DFT results

- Rb2Mo2O7 (P21/c): r2SCAN+rVV10 dn_avg/dP 18.99 10⁻³ per GPa, max. stress optical coefficient (SOC) 26.1 per TPa, maximum acousto-optical figure of merit n⁶p²/(ρv³) for longitudinal sound waves 50.87 10⁻¹⁵ s³/kg, maximum n⁷p²/(ρv) for Brillouin scattering 546.9 10⁻⁹ m² s/kg
- Li3Be2I7 (C2): r2SCAN+rVV10 dn_avg/dP 47.77 10⁻³ per GPa, max. stress optical coefficient (SOC) 13.25 per TPa, maximum acousto-optical figure of merit n⁶p²/(ρv³) for longitudinal sound waves 49.95 10⁻¹⁵ s³/kg, maximum n⁷p²/(ρv) for Brillouin scattering 506 10⁻⁹ m² s/kg
- ZnCrO4 (Cmcm): r2SCAN+rVV10 dn_avg/dP 11.27 10⁻³ per GPa, max. stress optical coefficient (SOC) 6.2 per TPa, maximum acousto-optical figure of merit n⁶p²/(ρv³) for longitudinal sound waves 8.10 10⁻¹⁵ s³/kg, maximum n⁷p²/(ρv) for Brillouin scattering 512 10⁻⁹ m² s/kg
- Rb2S3 (Cmc21): r2SCAN+rVV10 dn_avg/dP 50.26 10⁻³ per GPa, max. stress optical coefficient (SOC) 28.37 per TPa, maximum acousto-optical figure of merit n⁶p²/(ρv³) for longitudinal sound waves 72 10⁻¹⁵ s³/kg, maximum n⁷p²/(ρv) for Brillouin scattering 1280.1 10⁻⁹ m² s/kg
- K2PdH4 (I4/mmm): r2SCAN+rVV10 dn_avg/dP 22.73 10⁻³ per GPa, max. stress optical coefficient (SOC) 9.8 per TPa, maximum acousto-optical figure of merit n⁶p²/(ρv³) for longitudinal sound waves 10.24 10⁻¹⁵ s³/kg, maximum n⁷p²/(ρv) for Brillouin scattering 140.4 10⁻⁹ m² s/kg
- Na6CdO4 (P42/nmc): r²SCAN dn_avg/dP -4.57 10⁻³ per GPa, max. stress optical coefficient (SOC) 7.51 per TPa, maximum acousto-optical figure of merit n⁶p²/(ρv³) for longitudinal sound waves 1.75 10⁻¹⁵ s³/kg, maximum n⁷p²/(ρv) for Brillouin scattering 48.5 10⁻⁹ m² s/kg
- BaSr3H4I4 (Pmm2): r2SCAN+rVV10 dn_avg/dP 43.14 10⁻³ per GPa, max. stress optical coefficient (SOC) 26.45 per TPa
- Sillén-type BaBiO2Br: r2SCAN+rVV10 dn_avg/dP 19.84 10⁻³ per GPa, max. stress optical coefficient (SOC) 14.36 per TPa, maximum acousto-optical figure of merit n⁶p²/(ρv³) for longitudinal sound waves 29.1 10⁻¹⁵ s³/kg, maximum n⁷p²/(ρv) for Brillouin scattering 382.1 10⁻⁹ m² s/kg
- Rb3Mg2Cl7 (I4/mmm): r2SCAN+rVV10 dn_avg/dP 12.70 10⁻³ per GPa, max. stress optical coefficient (SOC) 4.13 per TPa, maximum acousto-optical figure of merit n⁶p²/(ρv³) for longitudinal sound waves 4.19 10⁻¹⁵ s³/kg, maximum n⁷p²/(ρv) for Brillouin scattering 118 10⁻⁹ m² s/kg
- Cs2CaH4 (I4/mmm): r2SCAN+rVV10 dn_avg/dP 26.52 10⁻³ per GPa, max. stress optical coefficient (SOC) 6.5 per TPa, maximum acousto-optical figure of merit n⁶p²/(ρv³) for longitudinal sound waves 15.06 10⁻¹⁵ s³/kg, maximum n⁷p²/(ρv) for Brillouin scattering 221.5 10⁻⁹ m² s/kg
- ZrOSe (P213): r2SCAN+rVV10 dn_avg/dP 3.54 10⁻³ per GPa, max. stress optical coefficient (SOC) 9.31 per TPa, maximum acousto-optical figure of merit n⁶p²/(ρv³) for longitudinal sound waves 4.59 10⁻¹⁵ s³/kg, maximum n⁷p²/(ρv) for Brillouin scattering 92.0 10⁻⁹ m² s/kg
- Na2(NO3)Br (Pnma): r2SCAN+rVV10 dn_avg/dP 12.99 10⁻³ per GPa, max. stress optical coefficient (SOC) 20.2 per TPa, maximum acousto-optical figure of merit n⁶p²/(ρv³) for longitudinal sound waves 9.26 10⁻¹⁵ s³/kg, maximum n⁷p²/(ρv) for Brillouin scattering 162.6 10⁻⁹ m² s/kg